First-principles data

PBEsol run on rhombohedral LuTlS2 (R-3m) finished: cell volume (hexagonal axes, 12 atoms) = 288.4 Å³
r2SCAN run on SnO2 (Pbca) finished: cell volume = 262.5 Å³, number of atoms in the cell = 24
r²SCAN+U+rVV10 run on monoclinic KCo2Cl6 (C2/c) finished: cell volume = 1015 Å³, number of formula units Z = 4
LDA run on SnSiO4 (Cmmm) finished: cell volume = 115.3 Å³, number of formula units Z = 2, volume per atom = 9.607 Å³
MACE-MPA-0 (machine-learned potential) run on cubic AgAu3In4Sn4 (P-43m) finished: cell volume (Z = 1) = 306.5 Å³
SevenNet-l3i5 (machine-learned potential) run on tetragonal SmSF (P4/nmm) finished: cell volume = 105.0 Å³, number of formula units Z = 2, volume per atom = 17.50 Å³
PBEsol run on rhombohedral Hf2Co3Al (R-3m) finished: cell volume (hexagonal axes) = 246.2 Å³, number of atoms in the cell = 18
r2SCAN run on trigonal TiMoGeC3 (P3m1) finished: cell volume = 151.8 Å³, number of atoms in the cell = 12
SevenNet-0 (machine-learned potential) run on trigonal ordered Hg0.5Zn0.5Se (P3m1) finished: cell volume = 541.7 Å³, number of atoms in the cell = 20
HSE06+D3 run on rhombohedral CaMgAsI (R-3m) finished: cell volume (hexagonal axes, Z = 6) = 711.4 Å³, volume per atom = 29.64 Å³
r²SCAN+D3(BJ)-ATM run on monoclinic Sr2GaP2O8F2 (P21/c) finished: cell volume = 761.4 Å³, number of formula units Z = 4
PBE run on orthorhombic Ni2GeSi (Pmn21) finished: cell volume = 103.8 Å³, number of formula units Z = 2
PBE run on monoclinic CuZn5O6 (Cm) finished: cell volume = 296.1 Å³, number of formula units Z = 2
r2SCAN run on hexagonal LaCu3Zn2 (P6/mmm) finished: cell volume = 98.88 Å³, number of atoms in the cell = 6
PBEsol run on In3N2P (P3m1) finished: cell volume (12 atoms) = 221.0 Å³, volume per atom = 18.42 Å³
PET-MAD-S 1.6 (machine-learned potential) run on tetragonal Ba2Ag4CuGe3 (P-4m2) finished: cell volume = 227.0 Å³, number of atoms in the cell = 10